## In8Bi (P-31m), (0001) surface
r2SCAN+rVV10 results
WF: 3.92 eV

## CoPd, (0001) film, film thickness ~8 Å, {111}-oriented with respect to the parent cubic axes, Ag in place of the outermost Pd
HSE06 results
remark: doubtful
WF: 4.33 eV

## WRh (P4/mmm), (101) surface, 6.7 Å film
PBEsol results
WF: 5.23 eV

## CoNiSi (Pnma), (110) surface, 8.8 Å film
PBEsol results
WF: 4.83 eV

## monoclinic La4LuON4 (C2/m), (11-1) slab
r2SCAN+rVV10 results
WF: 2.14 eV

## trigonal Ru2NiCu5 (P3m1), (11-20) slab, thickness t = 3.9 Å
HISS results
remark: doubtful
WF: 4.29 eV

## cubic Laves phase UAl2, (100) slab, a half layer of U termination above 2 Al
r2SCAN results
WF: 3.40 eV

## orthorhombic Ti5Ru6Al (Immm), (123) slab
r2SCAN results
WF: 4.57 eV

## hexagonal ZrRu6P4 (P-6m2), (10-10) slab, a half layer of Ru termination above 2 Ru
r2SCAN results
WF: 4.58 eV

## YNi5B2 (Immm), (130) surface, no spin
r2SCAN results
WF: 4.09 eV

## tetragonal Nb5Ru3 (P4/mmm), (110) slab, thickness t = 6.7 Å
HSE06 results
WF: 4.38 eV

## monoclinic Nb2WMo6 (C2/m), (100) slab, thickness t = 6.1 Å
PBEsol results
WF: 3.99 eV